Computed values

Sr2GeSe4 [P21/m] was studied in PET-OMAD-S (machine-learned potential), where its volume of the unit cell (14 atoms) equals 384.9 Å³ and its volume per atom equals 27.49 Å³. PbTi2O6 [P-31m] was studied in r2SCAN+rVV10, where its volume of the unit cell (9 atoms) equals 101.9 Å³. Within r²SCAN, Be$_{2}$MgH$_{6}$ [P1, triclinic] is found to have a volume of the unit cell of 157.3 Å³ and a number of formula units Z of 2. Al$_{4}$CuCo$_{2}$Mo [R$\bar{3}$m, rhombohedral] was studied in MACE-MPA-0 (machine-learned potential), where its volume of the unit cell (hexagonal axes, Z = 3) equals 306.3 Å³ and its volume per atom equals 12.76 Å³. VTiRh6 [P4/mmm] was studied in r²SCAN, where its volume of the unit cell (Z = 1) equals 109.4 Å³ and its volume per atom equals 13.68 Å³. cubic AlNaCs$_{2}$F$_{6}$ [Fm$\bar{3}$m, cubic] was studied in HSE06, where its volume of the unit cell equals 651.7 Å³, its number of atoms in the cell equals 40 and its volume per atom equals 16.29 Å³. Ru4S3OCl4 [P3m1] was studied in r2SCAN+rVV10 (remark: doubtful), where its volume of the unit cell equals 217.1 Å³ and its number of formula units Z equals 1. CoCl$_{3}$ [C2/m, monoclinic] was studied in r2SCAN+rVV10, where its volume of the unit cell (16 atoms) equals 319.8 Å³ and its volume per atom equals 19.99 Å³. CsRbTe [P42/mmc] was studied in rSCAN, where its volume of the unit cell equals 339.5 Å³ and its number of atoms in the cell equals 6. Within r2SCAN+SOC, RbCuTe3 [C2/c] is found to have a volume of the unit cell of 661.8 Å³, a number of formula units Z of 4 and a volume per atom of 33.09 Å³. CdPb$_{4}$STe$_{4}$ [R$\bar{3}$m, rhombohedral] was studied in r²SCAN, where its volume of the unit cell (hexagonal axes) equals 950.4 Å³ and its number of formula units Z equals 3. Within BLYP, Mg4SnPbP4 [I-42m] is found to have a volume of the unit cell (20 atoms) of 470.2 Å³. NiAs-type CuSn [P6$_{3}$/mmc, hexagonal] was studied in r2SCAN+SOC, where its volume of the unit cell equals 74.30 Å³ and its number of atoms in the cell equals 4. Within PET-OMat-S (machine-learned potential), ScHfMo4 [F-43m] is found to have a volume of the unit cell of 434.8 Å³ and a number of formula units Z of 4. Within r²SCAN, SnHg$_{4}$Se$_{3}$Te$_{2}$ [R3m, rhombohedral] is found to have a volume of the unit cell (hexagonal axes, Z = 3) of 781.5 Å³ and a volume per atom of 26.05 Å³. Ni$_{3}$Si [Pm$\bar{3}$m, cubic] was studied in BLYP, where its volume of the unit cell (4 atoms) equals 45.24 Å³. Within r²SCAN, MgZnPoTe [Cc] is found to have a volume of the unit cell of 522.1 Å³, a number of atoms in the cell of 16 and a volume per atom of 32.63 Å³. NiRhSc$_{2}$ [P4/mmm, tetragonal] was studied in HISS, where its volume of the unit cell equals 64.18 Å³ and its number of formula units Z equals 1. AlLaO$_{3}$ [I4/mcm, tetragonal] was studied in optB88-vdW, where its volume of the unit cell equals 223.7 Å³ and its number of atoms in the cell equals 20. Within MS2, Li$_{2}$PbPBi [P4mm, tetragonal] is found to have a volume of the unit cell (5 atoms) of 119.8 Å³. Cs2TiF6 [Fm-3m] was studied in GGA-PBEsol, where its volume of the unit cell (36 atoms) equals 727.6 Å³. Within PET-MAD-S 1.6 (machine-learned potential), ZrRb$_{2}$I$_{6}$ [Fm$\bar{3}$m, cubic] is found to have a volume of the unit cell (Z = 4) of 1569 Å³. AlBeB$_{3}$O$_{7}$ [P$\bar{4}$3m, cubic] was studied in r²SCAN, where its volume of the unit cell equals 386.4 Å³ and its number of atoms in the cell equals 48. Within r2SCAN+U+rVV10, K3MnThCl9 [R-3] is found to have a volume of the unit cell (hexagonal axes) of 2417 Å³ and a number of atoms in the cell of 84. Within r2SCAN+rVV10, FeAgCsF$_{6}$ [P4$_{1}$, tetragonal] is found to have a volume of the unit cell (36 atoms) of 596.9 Å³. Sn$_{3}$TaSe$_{8}$ [C2/m, monoclinic] was studied in rev-vdW-DF2, where its volume of the unit cell (24 atoms) equals 624.8 Å³. ZrMn2C2 [P-3m1] was studied in r²SCAN, where its volume of the unit cell (Z = 1) equals 54.40 Å³ and its volume per atom equals 10.88 Å³. Ni3SnO5 [P3] was studied in r2SCAN+U+rVV10, where its volume of the unit cell (Z = 3) equals 277.0 Å³ and its volume per atom equals 10.26 Å³. Within PET-OMat-S (machine-learned potential), SiNiGe [P63/mmc] is found to have a volume of the unit cell (6 atoms) of 85.61 Å³. Al$_{2}$Zr$_{5}$Sc [Pbam, orthorhombic] was studied in r²SCAN, where its volume of the unit cell (16 atoms) equals 335.4 Å³ and its volume per atom equals 20.96 Å³. Within r²SCAN, GaZn$_{3}$Ir$_{4}$ [Im$\bar{3}$m, cubic] is found to have a volume of the unit cell of 217.1 Å³ and a number of formula units Z of 2. Pd$_{5}$Si$_{2}$F$_{2}$ [P1, triclinic] was studied in r²SCAN, where its volume of the unit cell equals 431.5 Å³, its number of formula units Z equals 3 and its volume per atom equals 15.98 Å³.